EuGe2-type CaSi2 [P-3m1], holes | r2SCAN + spin-orbit coupling (remark: The undoped crystal's own electrons and holes change the coefficient by 10 μV/K or more up to 10²¹ per cm³ at 300 K, up to 10²¹ at 600 K and up to 10²¹ at 900 K, and the second set's often at heavier doping and lower temperature too. Those values, of which some even have their sign reversed, hang on the overlap, and on giving electrons and holes the same relaxation time. r2SCAN can close a real gap) | thermopower at 600 K for a doping level of 1e+18 cm⁻³ -22 uV/K | thermopower at 600 K for a doping level of 1e+19 cm⁻³ -22 uV/K | thermopower at 600 K for a doping level of 1e+20 cm⁻³ -22 uV/K | thermopower at 600 K for a doping level of 1e+21 cm⁻³ -17 uV/K